Computed values

SnGe in P3m1, trigonal, +1.5% biaxial strain in the (11-20) plane by DFT (PBEsol) => strain energy 4.339 meV/atom, average in-plane normal stress (+ tensile, − compressive) 1.639 GPa
Sb2Se2Te in R-3m, +3% shear strain between [11-20] and [0001] by DFT-LDA => strain energy 3.132 meV/atom, shear stress component 1.210 GPa
beta-cristobalite SiO₂ in I-42d, tetragonal, +4.5% biaxial strain in the (110) plane by optB88-vdW => strain energy 15.27 meV/atom, average in-plane normal stress (+ tensile, − compressive) 3.849 GPa
PdSn4 in Ccce, +3% uniaxial strain along [100], other dimensions held by MS1 (remark: doubtful: the cell may not be fully relaxed) => strain energy 7.294 meV/atom, σ_uniaxial (tensile > 0) 2.969 GPa
rock-salt TaC in Fm-3m, cubic, +3% uniaxial strain along [111] by PET-MAD-S 1.6 (machine-learned potential) => strain energy 7.320 meV/atom, σ_uniaxial (tensile > 0) 7.462 GPa
MnGaGe in P4/nmm, tetragonal, -2.4% uniaxial strain along [100], other dimensions held by r2SCAN meta-GGA (remark: doubtful) => strain energy 2.296 meV/atom
Hg₂GeTe₄ in I-4, tetragonal, +3.38% shear strain between [001] and [100] by vdW-DF3-opt1 => strain energy 2.128 meV/atom, shear stress component 0.628 GPa
InGa₃P₂Sb₂ in R3m, rhombohedral, +4.5% shear strain between [11-20] and [1-100] by HISS => strain energy 7.946 meV/atom, shear stress component 1.834 GPa
SrHg2InBi in C2/m, +1% biaxial strain in the (010) plane by vdW-DF => strain energy 0.949 meV/atom, average in-plane normal stress (+ tensile, − compressive) 0.366 GPa
V₅Pd in Cmmm, orthorhombic, -2.25% uniaxial strain along [001], other dimensions held by SevenNet-l3i5 (machine-learned potential) => strain energy 5.419 meV/atom, σ_uniaxial (tensile > 0) -5.800 GPa
MgLaCuP₂ in P3m1, trigonal, -0.8% biaxial strain in the (11-20) plane by OFR2 => strain energy 1.402 meV/atom, average in-plane normal stress (+ tensile, − compressive) -1.328 GPa
Al₃As₂Sb in Imm2, orthorhombic, +1.5% biaxial strain in the (010) plane by SCAN+rVV10 => strain energy 4.904 meV/atom, average in-plane normal stress (+ tensile, − compressive) 2.117 GPa
Ti₃Si₅Ge in C2, monoclinic, -2.25% uniaxial strain along [100] by CHGNet 0.3.0 (machine-learned potential) => strain energy 1.546 meV/atom, σ_uniaxial (tensile > 0) -1.540 GPa
RbCdSbBr₃Cl₃ in P1, triclinic, +0.8% uniaxial strain along [100] by r2SCAN meta-GGA => strain energy 0.093 meV/atom, σ_uniaxial (tensile > 0) 0.101 GPa
Sn2GeSe3 in P3m1, -0.8% biaxial strain in the (11-20) plane by DFT-LDA => strain energy 1.572 meV/atom, average in-plane normal stress (+ tensile, − compressive) -0.551 GPa
Ba₆Se₃TeS₂ in C2/m, monoclinic, -2% biaxial strain in the (001) plane by DFT (PBEsol) => strain energy 7.418 meV/atom, average in-plane normal stress (+ tensile, − compressive) -1.745 GPa